DFT results

PET-OMAD-S (machine-learned potential) run on PTaO4 [Cmmm, #65] finished: volume of the conventional unit cell = 114.5 Å³, number of formula units Z = 2, volume per atom = 9.543 Å³
PBE+U run on VCr2O6 [P42/mnm, #136] finished: unit cell volume (18 atoms) = 183.8 Å³
DFT-HSE06 run on Fe3V2O8 [Cmc21, #36] finished: conventional cell volume (Z = 4) = 551.2 Å³
DFT-r2SCAN run on Ti9Co2Ru18B8 [P4/mbm] finished: unit-cell volume = 911.7 Å³, number of formula units Z = 2
SevenNet-l3i5 (machine-learned potential) run on Ca4Cu4Sb3As [I4mm, #107] finished: volume of the conventional unit cell = 541.9 Å³, number of formula units Z = 2
DFT-r2SCAN run on HfMo4 [C2/m, #12] finished: unit cell volume = 165.5 Å³, number of formula units Z = 2
MACE-MPA-0+D3(BJ) (machine-learned potential) run on Ba2Ca2AsBiS [I4mm, #107] finished: unit-cell volume = 467.7 Å³, number of formula units Z = 2
DFT-r2SCAN run on SnGeO4 [P2/c, #13] finished: unit cell volume = 125.3 Å³, number of formula units Z = 2, volume per atom = 10.44 Å³
DFT-PBE run on YTaC2 [R-3m] finished: volume of the conventional unit cell (hexagonal axes) = 158.3 Å³, number of atoms in the cell = 12
revTPSS run on rock-salt PbTe finished: cell volume (8 atoms) = 273.3 Å³
MS-B86bl run on BaSrYAsO6 [F-43m] finished: unit cell volume (Z = 4) = 550.2 Å³
PBE+U run on NaLiFe2O4 [Imma, #74] finished: volume of the unit cell = 325.1 Å³, number of atoms in the cell = 32
DFT-r2SCAN run on NiCu5Sn2 [Pmm2, #25] finished: volume of the unit cell = 109.9 Å³, number of atoms in the cell = 8, volume per atom = 13.74 Å³
DFT-r2SCAN run on Ta2RuCoNi4 [Cmmm, #65] finished: unit cell volume (Z = 2) = 198.0 Å³
DFT-r2SCAN run on Ba2CuO2Cl [R-3m, #166] finished: conventional cell volume (hexagonal axes) = 450.7 Å³, number of atoms in the cell = 18
DFT-HSE06 run on BaMg4SnBi2 [R-3m, #166] finished: unit cell volume (hexagonal axes) = 744.0 Å³, number of atoms in the cell = 24